Calculated properties

PbS₂O₇ [#15] by PBE => cell volume (Z = 4) 770.8 Å³, volume per atom 19.27 Å³
CdZnO₂ [#123] by rev-vdW-DF2+U => cell volume 46.23 Å³, number of formula units Z 1
Pb₄SSeTe₂ [#25] by HSE06 => cell volume 250.7 Å³, number of atoms in the cell 8
CuTlCs₂F₆ [#225] by HSE06+D3 => cell volume (Z = 4) 736.8 Å³, volume per atom 18.42 Å³
MgHgSn2As4 [I-4] by r²SCAN+rVV10 => cell volume 444.0 Å³, number of formula units Z 2
UPa₃K₄Te₈ [#166] by r²SCAN+rVV10 => cell volume (hexagonal axes) 1703 Å³, number of atoms in the cell 48, volume per atom 35.48 Å³
FeLaO₃ [#156] by PBEsol => cell volume 66.00 Å³, number of atoms in the cell 5
ZnBaOS [#63] by SCAN => cell volume (16 atoms) 310.7 Å³, volume per atom 19.42 Å³
Tl₂S [#164] by r2SCAN => cell volume (3 atoms) 95.76 Å³
Mo₂NbZrGe₂ [#99] by TM => cell volume (6 atoms) 100.7 Å³, volume per atom 16.78 Å³
Al₃Cu [#164] by PBE+D3(BJ) => cell volume 58.01 Å³, number of atoms in the cell 4
PdNb₃ [#223] by SevenNet-0 (machine-learned potential) => cell volume 141.7 Å³, number of atoms in the cell 8
GaInS₂ [#15] by r²SCAN+rVV10 => cell volume 1572 Å³, number of formula units Z 16, volume per atom 24.56 Å³
stannite SnCdCu₂Se₄ [#121] by revPBE => cell volume (16 atoms) 417.9 Å³
NiK₂Br₆ [#186] by r²SCAN+rVV10 => cell volume (Z = 2) 504.4 Å³
CaTlBr₃ [#63] by r2SCAN => cell volume (Z = 4) 656.2 Å³